Co₄FeMn₃ (P4/mmm)
functional: r2SCAN
enthalpy of formation: -0.2 eV per atom

Fm-3m ThP(100) on R-3m CuFeO2(01-12)
functional: r2SCAN+rVV10
remark: this method failed a lab check: work of separation
ideal work of separation: 2.06 J/m^2

AlGaO₃ (Pna2₁)
functional: r2SCAN
elastic shear modulus: 91 GPa
E: 240 GPa

La3Au2Sn4 (C2/m)
functional: r2SCAN
ρλ along the worst axis: 34.3 ×10⁻¹⁶ Ω m²

O₄PdTi (Cmmm)
functional: r2SCAN
orbital-resolved DOS at EF for Pd 4d (eV⁻¹ per Pd atom): 0.033
orbital-resolved DOS at EF for Ti 3d (eV⁻¹ per Ti atom): 0.009
orbital-resolved DOS at EF for O 2p (eV⁻¹ per O atom): 0.017

CsRbPtTe2 (Imm2)
functional: r2SCAN+rVV10
ΔE(VB1–VB2): 0.32 eV

amorphous Al0.9Ta0.1O1.6 on GaN
functional: r2SCAN with hybrid band edges
remark: a learned potential made the glass; this method failed a lab check: barrier for electrons
conduction band offset (Al₀.₉Ta₀.₁O₁.₆ minus GaN): 2.459 eV

H₈IrKSr₂ (P3̄m1)
functional: r2SCAN
shortest Ir–H bond length: 1.67 Å
shortest Sr–H bond length: 2.43 Å
shortest K–H bond length: 2.94 Å

Al₄N₃P (P4̄3m)
functional: vdW-DF-cx
enthalpy of formation: -1.1 eV per atom

Cd₂P₄SiSn (I4̄), Al substitutional on Sn, defect formation energy minimized over growth conditions
functional: r2SCAN with HSE06 band edges
formation energy in the +1 charge state with the Fermi level at the valence band maximum: 1.05 eV
formation energy in the 0 charge state with the Fermi level at the valence band maximum: 1.07 eV
formation energy in the -1 charge state with the Fermi level at the valence band maximum: 1.10 eV

C₁₃H₁₀N₄O₅ (C2), +1.5% equibiaxial strain in (010)
functional: HSE06+D3
calculated min. direct gap: 3.094 eV
total energy per atom referenced to zero strain: 0.089 meV atom⁻¹
mean in-plane stress (negative in compression): 0.463 GPa

Cu₃K₃P₂ (R3̄m)
functional: r2SCAN
bulk modulus divided by modulus of rigidity: 2.18
longitudinal sound velocity vL: 3.81 km s⁻¹
speed of sound (transverse waves): 2.04 km s⁻¹
mean sound speed: 2.27 km s⁻¹
Debye temperature θD: 238 K
κ_min: 0.54 W/(m K)

AlTaV₆ (Amm2)
functional: r2SCAN
orbital-resolved DOS at EF for Ta 5d (eV⁻¹ per Ta atom): 0.72
orbital-resolved DOS at EF for V 3d (eV⁻¹ per V atom): 1.09
orbital-resolved DOS at EF for Al 3p (eV⁻¹ per Al atom): 0.28

Dy₂O₃ (110) (Ia3̄)/K₂O (110) (Fm3̄m) heterostructure
functional: r2SCAN+rVV10 with HSE06 band edges
remark: 4f levels left out
hole barrier from Dy₂O₃ into K₂O: -1.80 eV
electron barrier from K₂O into Dy₂O₃: 0.474 eV

a-Ga₂O₃ on an In₂AsP substrate
functional: r2SCAN with hybrid band edges
remark: a learned potential made the glass; this method failed its lab check
conduction band offset (Ga₂O₃ minus In₂AsP): 0.741 eV
valence band offset (barrier for holes from In₂AsP into Ga₂O₃): 3.202 eV

Cu₂MnTe₃ (P2₁/m)
functional: r2SCAN
average interband ε2 from 800 to 2500 nm: 15.0
⟨σ_abs⟩/V over the 700–1350 nm band for a small sphere in H₂O: 11.7 μm² per μm³
⟨σ_abs⟩/V over the 400–700 nm band for a small sphere in H₂O: 15.8 μm² per μm³

TaCu2Al (P4/mmm), neutral Al-on-Cu antisite, 32-atom cell, from the pure elements
functional: HSE06
remark: doubtful: it includes the strain energy of another functional's geometry
formation enthalpy: -0.1 eV

Ba₃Cu₃Si₂ (R3̄m)
functional: r2SCAN
elastic shear modulus: 19.0 GPa
E: 50.1 GPa
transverse contraction ratio: 0.32
mass per unit volume: 5.52 g/cc
modulus of hydrostatic compression: 45.2 GPa
AU: 3.4

BiSr₂ (I4/mmm)
functional: r2SCAN+rVV10
lightness (L*): 66
CIELAB red-green coordinate a*: -1
b*: -12
CIELAB chroma: 12

K2PbCoCl6 (P-1)
functional: r2SCAN+U+rVV10
convex hull distance ΔE_hull: 47 meV atom⁻¹
mass per unit volume: 3.41 g/cc
formation energy E_f calculated with spin–orbit coupling (SOC): -1.571 eV per atom

CS₄Sc₅ (I4/m)
functional: r2SCAN
imaginary part of the interband dielectric function at 0.5 eV: 16
imaginary part of the interband dielectric function at 0.75 eV: 7.8
imaginary part of the interband dielectric function at 1 eV: 6.0
imaginary part of the interband dielectric function at 1.25 eV: 3.8
imaginary part of the interband dielectric function at 1.5 eV: 2.9
imaginary part of the interband dielectric function at 2 eV: 2.5

C40 vanadium disilicide (P6₄22)
functional: r2SCAN
μ_V: 0.18 Bohr magnetons

Ba2Zn3In2 (C2/m)
functional: r2SCAN
spectral reflectance R(λ) at 450 nm: 50 %
spectral reflectance R(λ) at 550 nm: 47 %
spectral reflectance R(λ) at 633 nm: 44 %
spectral reflectance R(λ) at 650 nm: 46 %

Al₉CaPd (P6₃/mmc)
functional: r2SCAN
ρλ along the worst axis: 19.1 ×10⁻¹⁶ Ω m²